At the HSE06 with spin–orbit coupling level, conduction electrons in Na$_2$O$_2$Pt (space group Immm) shows a thermopower S with 1e+18 carriers/cm³ at 600 K of -691 μV K⁻¹, a thermopower S with 1e+19 carriers/cm³ at 600 K of -492 μV K⁻¹, a thermopower S with 1e+20 carriers/cm³ at 600 K of -296 μV K⁻¹ and a thermopower S with 1e+21 carriers/cm³ at 600 K of -110 μV K⁻¹.

At the HSE06 with spin–orbit coupling level, valence-band holes in GeIn$_2$S (space group I$\bar{4}$2d) shows a thermopower S with 1e+18 carriers/cm³ at 600 K of 722 μV K⁻¹, a thermopower S with 1e+19 carriers/cm³ at 600 K of 536 μV K⁻¹, a thermopower S with 1e+20 carriers/cm³ at 600 K of 341 μV K⁻¹ and a thermopower S with 1e+21 carriers/cm³ at 600 K of 160 μV K⁻¹.

According to r2SCAN with spin–orbit coupling, valence-band holes in Cu$_2$GeSTe$_3$Zn (space group Cm) (remark: The undoped crystal's own electrons and holes change the coefficient by 10 μV/K or more up to 10¹⁹ per cm³ at 300 K, up to 10²⁰ at 600 K and up to 10²⁰ at 900 K, and the second set's often at heavier doping and lower temperature too. Those values, of which some even have their sign reversed, hang on the overlap, and on giving electrons and holes the same relaxation time. r2SCAN can close a real gap. HSE06 gives these bands a gap of 0.41 eV) has a thermopower S with 1e+18 carriers/cm³ at 600 K of -7 μV K⁻¹, a thermopower S with 1e+19 carriers/cm³ at 600 K of 16 μV K⁻¹, a thermopower S with 1e+20 carriers/cm³ at 600 K of 129 μV K⁻¹ and a thermopower S with 1e+21 carriers/cm³ at 600 K of 95 μV K⁻¹.

At the r2SCAN with spin–orbit coupling level, electrons in Rb3Nb(O2)4 (space group I-42m) shows a thermopower S with 1e+18 carriers/cm³ at 600 K of -700 μV K⁻¹, a thermopower S with 1e+19 carriers/cm³ at 600 K of -502 μV K⁻¹, a thermopower S with 1e+20 carriers/cm³ at 600 K of -305 μV K⁻¹ and a thermopower S with 1e+21 carriers/cm³ at 600 K of -116 μV K⁻¹.